Computed values

hybrid HSE06, Reuss's bound at 300 K predicts that FeAlN2 (iron aluminum nitride) (P-4m2) has a Reuss bound on the bulk modulus at 300 K calculated with the HSE06 hybrid functional of 190.6 GPa.